Simulation summary

Calculations on a (10-2) slab of Ti2CaF10 [C2] (outermost layer F, subsurface F and CaTi2F6, from the bulk band edges) with r²SCAN yield a CBM depth below vacuum of 5.25 eV.

With r²SCAN, we obtain for a (10-17) slab of hexagonal TiZnO3 (outermost layer O, subsurface Zn, O and Ti2O2, from the bulk band edges) a CBM depth below vacuum of 3.85 eV.

With HSE06, we obtain for a (010) slab of WMg2O5 [Cmcm] (outermost layer 2 O, subsurface 2 Mg, from the bulk band edges) a CBM depth below vacuum of 4.30 eV.

Calculations on a (210) slab of ordered GaSb0.25As0.75 [P-43m] (outermost layer half a layer of Ga, subsurface SbAs, from the bulk band edges) with r2SCAN+rVV10 yield a CBM depth below vacuum of 4.27 eV.

Calculations on a (001) slab of CuSeO4 [P21/m] (outermost layer O (out of SeO), subsurface Se (out of SeO) and 2 O, from the bulk band edges) with r²SCAN yield a CBM depth below vacuum of 7.76 eV.

With LDA, we obtain for a (111) slab of vacancy-ordered double perovskite HfCs2Br6 [Fm-3m] (12.4 Å slab) a CBM depth below vacuum of 3.17 eV.

With HSE06, we obtain for a (010) slab of BaVO6As [P21/c] (outermost layer O, subsurface Ba, from the bulk band edges) a CBM depth below vacuum of 3.41 eV.

Calculations on the (001) surface of BaCrF4 [I4/mcm] (ending in half a plane of Cr over 2 F, from the bulk band edges) with r2SCAN+U yield a CBM depth below vacuum of 2.47 eV.

With PBEsol, we obtain for a (100) slab of GaIn5P6 [C2] (18.5 Å slab) a CBM depth below vacuum of 4.15 eV.

With HSE06, we obtain for a (11-20) slab of VCu3Te3Se [R3m] (outermost layer half a layer of Cu2Te2, subsurface CuVTeSe, from the bulk band edges) a CBM depth below vacuum of 3.51 eV.

Calculations on a (010) slab of Cu2VO7P [Cm] (outermost layer Cu, subsurface 2 O, from the bulk band edges) with HSE06 yield a CBM depth below vacuum of 5.13 eV.

With r²SCAN, we obtain for a (100) slab of Sc2GeO5 [C2/c] (outermost layer O, subsurface ScO, GeO, ScO, O, O, ScO, GeO, ScO, O, O and ScO, from the bulk band edges) a CBM depth below vacuum of 1.95 eV.

With r²SCAN, we obtain for a (010) slab of Cd3S2Se [Fdd2] (12.5 Å slab) a CBM depth below vacuum of 4.37 eV.

Calculations on a (010) slab of La2SiO4Se [Pbcm] (outermost layer La, subsurface 2 O, from the bulk band edges) with r²SCAN yield a CBM depth below vacuum of 1.21 eV.

Calculations on an isolated sheet of ordered In0.25Ga0.75Te0.25Se0.75 [Cm] (2-layer) with LDA (remark: doubtful) yield a CBM depth below vacuum of 4.66 eV.

With HSE06, we obtain for a (01-18) slab of CrBO3 [R-3c] (outermost layer O, subsurface CrBO, from the bulk band edges) a CBM depth below vacuum of 3.16 eV.

With HSE06, we obtain for a (1-10) slab of C8H11NO7 [P-1] (outermost layer HO, subsurface O, from the bulk band edges) a CBM depth below vacuum of 3.64 eV.

Calculations on a (101) slab of Bi2B8O15 [P-1] (outermost layer B, subsurface half a layer of O, half a layer of B, half a layer of O, O and O, from the bulk band edges) with r²SCAN yield a CBM depth below vacuum of 1.74 eV.

With HSE06, we obtain for a (100) slab of CdBeGe2P4 [I-4] (outermost layer half a layer of P, subsurface P, from the bulk band edges) a CBM depth below vacuum of 3.82 eV.

With HSE06, we obtain for the (001) surface of K2NdP2S7 [P21/c] (ending in S over S and K, from the bulk band edges) (remark: 4f levels left out) a CBM depth below vacuum of 3.39 eV.

Calculations on the (01-18) surface of InAlAs2 [R3m] (ending in As over InAlAs, from the bulk band edges) with r2SCAN+rVV10 yield a CBM depth below vacuum of 4.09 eV.

Calculations on a (001) slab of RuY6I10 [P-1] (outermost layer I, subsurface I and I, from the bulk band edges) with r2SCAN+rVV10 yield a CBM depth below vacuum of 3.84 eV.

Calculations on a (100) slab of Pb4MgS4Se [Imm2] (4.1 Å slab) with PBEsol yield a CBM depth below vacuum of 3.00 eV.

With r²SCAN, we obtain for the (010) surface of ScVPt2Sn2 [Pmn21] (ending in VPtSn over Pt, from the bulk band edges) a CBM depth below vacuum of 4.30 eV.